We ran DFT-r2SCAN on RuSc2GeSi (space group No. 12) and found that its resistivity–mean free path product along the worst axis is 48.0 ×10⁻¹⁶ Ω m². When the (110) surface of RuWTaTi (space group No. 99) (slab thickness = 13.3 Å) is calculated with r²SCAN+rVV10, the work function is 4.69 eV. When interstitial La in rhombohedral LaAlO3 (space group R-3c) (in the growth that favours it most) is calculated with r²SCAN with HSE06 band edges, the defect formation energy ΔH_D,q (q = +3, E_F = E_V) is 0.46 eV, the defect formation energy ΔH_D,q (q = +2, E_F = E_V) is 4.43 eV, the defect formation energy ΔH_D,q (q = +1, E_F = E_V) is 9.50 eV, the defect formation energy ΔH_D,q (q = 0, E_F = E_V) is 14.09 eV and the defect formation energy ΔH_D,q (q = -1, E_F = E_V) is 19.47 eV. When N_O in a sheet of TlMoOCl4 (1 in every 4 substituted) is calculated with DFT-PBEsol, the conduction band minimum below the vacuum level is 5.89 eV. When Ag3PdY4 (space group No. 123) is calculated with DFT-r2SCAN, the resistivity–mean free path product along the worst axis is 13.5 ×10⁻¹⁶ Ω m². When RhMoNb14 (space group No. 123) is calculated with DFT-r2SCAN, the mean Nb Bader volume is 17.1 Å³, the mean Mo Bader volume is 19.2 Å³ and the mean Rh Bader volume is 20.9 Å³. When melt-quenched amorphous Al0.74Si0.19P0.07O1.665 is calculated with r²SCAN+rVV10 (remark: a learned potential made the glass), the mass density is 2.971 g/cc, the tensile modulus is 130.114 GPa, the mean cation coordination number is 4.473, the mean bond distance is 1.764 Å and the energy of formation from the elements is -3.088 eV per atom. We ran DFT-r2SCAN on Pd2Nb4Ca (space group No. 123) and found that its volume per atom is 18.5 Å^3/atom.